DFT results

SCAN+rVV10 gives ordered Cs0.5Rb0.5Br (space group P4/mmm) a volume of the unit cell of 145.6 Å³ and a number of atoms in the cell of 4.
r²SCAN+U predicts that Mo5O12 (space group R-3c) has a volume of the unit cell (hexagonal axes, Z = 6) of 1931 Å³.